Calculated properties

Crystal & Symmetry & Method & Splitting of the top two valence bands [eV] \\
\hline
CaYAgSe$_{3}$ & C2/m & DFT (r2SCAN) & 0.50 \\